Simulation summary

Calculations on KCaP (P4/nmm) with DFT-HSE06 yield a calculated band-gap energy of 2.47 eV.

Calculations on ZnIn2GeP4 (I-42m, No. 121) with r2SCAN-L yield a calculated band-gap energy of 1.10 eV.